First-principles data

BaGd2Te4 (Pnma); r2SCAN+rVV10 shifted to the HSE06 gap; calculated onset–gap separation (E_onset − E_gap) 0.53 eV; threshold energy for direct absorption of 10 per micrometer 2.54 eV; direct optical absorption coefficient α at λ = 589 nm 1.9 per μm; theoretical maximum power conversion efficiency of a 0.5 μm thick solar cell from direct absorption 17.9 %
AgCd2InS4 (Cm); r2SCAN+rVV10 shifted to the HSE06 gap; calculated onset–gap separation (E_onset − E_gap) 0.12 eV; threshold energy for direct absorption of 10 per micrometer 3.72 eV; direct optical absorption coefficient α at λ = 589 nm 4.9 per μm; theoretical maximum power conversion efficiency of a 0.5 μm thick solar cell from direct absorption 29.1 %
Y3GeO7 (C2221); r2SCAN shifted to the HSE06 gap; calculated onset–gap separation (E_onset − E_gap) 0.13 eV; threshold energy for direct absorption of 10 per micrometer 2.17 eV; direct optical absorption coefficient α at λ = 589 nm 7.1 per μm; theoretical maximum power conversion efficiency of a 0.5 μm thick solar cell from direct absorption 26.2 %
ZnSe (R3m); r2SCAN shifted to the HSE06 gap; calculated onset–gap separation (E_onset − E_gap) 0.05 eV; threshold energy for direct absorption of 10 per micrometer 3.87 eV; direct optical absorption coefficient α at λ = 589 nm 0.00 per μm; theoretical maximum power conversion efficiency of a 0.5 μm thick solar cell from direct absorption 12.2 %